Calculated properties

We ran PBEsol+DMFT on Ag2NiAu intermetallic in P4/mmm and found that its electronic heat capacity coefficient γ is 9.916 mJ/(mol K²). We ran PBEsol on HfTe in P-6m2 and found that its lowest optical phonon at the zone centre (negative if imaginary) is 180.9 cm⁻¹, its mean linear thermal expansion coefficient at 300 K is 8.218 10⁻⁶/K, its mean Grüneisen parameter at 300 K is 1.532, its heat capacity at constant pressure at 300 K is 48.76 J/(mol K) and its entropy at 298.15 K is 75.44 J/(mol K). When TiVSn4 intermetallic in I4/mcm is calculated with r²SCAN, the energy above hull is 60 meV/atom, the cohesive energy is 3.84 eV/atom, the states at Fermi level is 0.43 per eV per atom, the unenhanced Sommerfeld coefficient is 6.06 mJ/(mol K²), the density is 7.27 g/cm³ and the formation energy with spin-orbit coupling is -0.108 eV/atom. Experiment gives NbCl4 (C2/m) a heat capacity of 28.64 cal/(mol K) (298 K). When niobium tetrachloride (NbCl4) in C2/m is calculated with r2SCAN+rVV10, the isochoric heat capacity (50 K) is 33.5 J/(mol K), the isochoric heat capacity (100 K) is 69.5 J/(mol K), the isochoric heat capacity (200 K) is 102.5 J/(mol K), the isochoric heat capacity (298 K) is 113.5 J/(mol K), the isochoric heat capacity (600 K) is 121.5 J/(mol K) and the isochoric heat capacity (1000 K) is 123.5 J/(mol K). In experiments on V2C (phase not stated), the heat capacity is 58.68 J/(mol K) (300 K). When divanadium carbide (V2C) in P-3m1 is calculated with r²SCAN, the heat capacity at constant pressure at 300 K is 55.8 J/(mol K), the specific heat at 300 K is 0.491 J/(g K) and the electrons part of heat capacity is 0.9 J/(mol K). We ran PBEsol on the calcium magnesium arsenide CaMg2As2 in P-3m1 and found that its entropy at 298.15 K is 153.95 J/(mol K). We ran PBEsol+DMFT on Ni2AgCu2 intermetallic in I4mm and found that its electronic heat capacity coefficient γ is 24.735 mJ/(mol K²). When the zirconium gallium nitride Zr2GaN in P63/mmc (element: Ga) is calculated with a learned potential, harmonic, at constant volume, without any electrons' part, on a structure that the potential relaxed and DFT didn't, the harmonic heat capacity at 298 K by a learned potential is 85.2 J/(mol K).